Computed values

Task: estimate the HSE06 result for Ba₁₀YBi₉O₃₀ (P-1, no. 2).
Answer: calculated band gap including spin-orbit coupling 1.00 eV

Q: What does r2SCAN+rVV10 give for SnCl₄·3H₂O (P2₁/c, no. 14)?
A: The O–H nearest-neighbor distance is 0.97 Å, the Sn–O nearest-neighbor distance is 2.14 Å, the H–Cl nearest-neighbor distance is 2.18 Å and the Sn–Cl nearest-neighbor distance is 2.36 Å.

Task: estimate the vdW-DF3-opt1 result for a Si_As center in Y₅As₃ (P-31m, no. 162) (1 in 18) (remark: doubtful: it includes the strain energy of another functional's geometry).
Answer: energy of substitution 1.09 eV

Task: estimate the HSE06+D3 result for Hf₂PtS₆ (P-3m1, no. 164) (-1% uniaxial strain along [11-20]).
Answer: strain averaged over the two transverse directions 0.240 %

Q: What does r2SCAN give for AcBiPa₂O₈ (Pmmm, no. 47)?
A: The heat of formation is -3.35 eV atom⁻¹.

Task: estimate the r2SCAN with spin–orbit coupling result for electrons in the conduction band of β-BBO (barium borate).
Answer: highest power factor normalised by the relaxation time at 300 K 3.1 ×10¹⁰ W/(m K² s), highest power factor normalised by the relaxation time at 600 K 8.6 ×10¹⁰ W/(m K² s) and highest power factor normalised by the relaxation time at 900 K 15 ×10¹⁰ W/(m K² s)

Q: What does r2SCAN give for Y₃IrAl₃GeSi (P-6, no. 174)?
A: The occupation n_4d per Y atom is 2.2, the centroid of the occupied Y 4d PDOS (EF = 0) is -2.85 eV, the occupation n_5d per Ir atom is 8.1, the centroid of the occupied Ir 5d PDOS (EF = 0) is -3.26 eV, the occupation n_3p per Al atom is 2.2 and the centroid of the occupied Al 3p PDOS (EF = 0) is -3.77 eV.

Q: What does r2SCAN give for La₂Pt₂O₅ (P4₂/m, no. 84)?
A: The La root mean square displacement (1D RMSD) at 298 K is 0.070 Å, the Pt root mean square displacement (1D RMSD) at 298 K is 0.060 Å and the O root mean square displacement (1D RMSD) at 298 K is 0.076 Å.

Q: What does r2SCAN give for Sr₅Ge₂As (I4/mcm, no. 140)?
A: The K/G is 1.37, the longitudinal wave speed cL is 4.03 km/s, the transverse elastic wave velocity vt is 2.45 km/s, the average elastic wave velocity vm is 2.70 km/s, the Debye temperature TD is 254 K and the lower limit of lattice thermal conductivity is 0.49 W m⁻¹ K⁻¹.

Task: estimate the PBEsol result for Hf2FeZn (P4/mmm).
Answer: atomic volume 16.1 Å^3/atom

Task: estimate the r2SCAN+U and HSE06 result for CrTiMoO₆ (P4₂nm, no. 102).
Answer: electronic part of the relative permittivity (εel) 6.59, ε_ionic 47.9, refractive index 2.57, linear birefringence 0.129, sub-bandgap reflectance 0.193 and electronic polarizability volume 14.7 Å³ per formula unit

Q: What does r2SCAN give for Ca₃SeO₆ (R-3, no. 148) (at 600 K)?
A: The phonon thermal conductivity is 4.4 W m⁻¹ K⁻¹, the isotope-pure lattice thermal conductivity (LTC) is 4.4 W m⁻¹ K⁻¹, the κL at 100 nm grain size is 3.4 W m⁻¹ K⁻¹, the lattice thermal diffusivity αL is 1.5 mm²/s, the volumetric heat capacity at constant volume is 2.93 MJ/(m³ K) and the specific-heat-weighted anharmonic phonon linewidth in percent of frequency is 3.4.

Task: estimate the r2SCAN result for BaPt₃Ag₂ (P6/mmm, no. 191).
Answer: reflectance at 450 nm 54 %, reflectance at 550 nm 56 %, reflectance at 633 nm 59 % and reflectance at 650 nm 59 %

Q: What does r2SCAN+rVV10 shifted to the HSE06 gap give for molybdenum sulfide selenide (P-6m2, no. 187)?
A: The calculated absorption onset energy minus bandgap is 0.84 eV, the threshold energy for direct absorption of 10 per micrometer is 2.07 eV, the α_direct at λ = 589 nm is 13 per μm and the η_max of an ideal 0.5 μm thick solar cell (direct transitions only) is 12.9 %.

Q: What does r2SCAN+rVV10 give for BiFeO (P2/c, no. 13)?
A: The plasma frequency anisotropy ωp,mid/ωp,max along the principal axes is 0.68, the solar absorptance of a flat surface is 26 %, the daylight transmittance at a film thickness of 10 nm is 32 %, the −ε′/ε″ (633 nm) is 0.71, the R at 633 nm is 75 % and the difference in reflectivity between polarization directions at a wavelength of 633 nm is 36 points.

Task: estimate the r2SCAN result for ZrFe₂Al₅ (Cmme, no. 67).
Answer: D_calc 4.70 g/cm3